Formula, Space group, Method, Remark, Total spin moment per formula unit [μB]
Tl2CO3·H2O, C2, r²SCAN, -, 0.00
Rb2TiH5, P4/mmm, r²SCAN, another spin order may be lower, 1.00
TaW4Si10, I4/mmm, r²SCAN, -, 0.00
Al2RuO6, P42/mnm, r2SCAN+U, -, 2.04
BaSbO3, Fm-3m, r²SCAN, -, 0.00
Fe4CoPd2Ni, I4/mmm, r²SCAN, another spin order may be lower, 14.73
Ni6AlGe, P4/mmm, r²SCAN, -, 0.00
HfTi4Se8, R-3m, r²SCAN, -, 1.09
Ti2H, Pn-3m, r²SCAN, -, 0.00
V7Cr, I4/mmm, GGA-PBEsol, -, 0.00
Ta2Nb3Fe, Cm, r2SCAN+rVV10, -, 0.49
Nb3Ru4Al8, Fm-3m, r²SCAN, -, 0.00
Pd3Bi2, P-6m2, r²SCAN, -, 0.00
Fe6PtNi2, C2/m, AM05, -, 17.00
B2CN, P-4m2, r²SCAN, -, 0.00
Li2Se, Pnma, HSE, -, 0.00
LaFe4Sb12, Im-3, HSEsol, in its own antiferromagnetic order, 0.00
ZnInAlO4, Cmcm, r²SCAN, -, 0.00
Pd2ZnSb, Fm-3m, r²SCAN, -, 0.00
Sc5Si3, P63/mcm, revTPSS, -, 0.00
Cu3Au-type Pt3Ni, -, LDA, not the ground state; doubtful, 0.82
Tm2GeO5, P21/c, HSE, 4f moments left out, 0.00
TaMnS4, P2/m, rVV10, -, 2.15
MgAl2Se4, P3m1, HSE, -, 0.00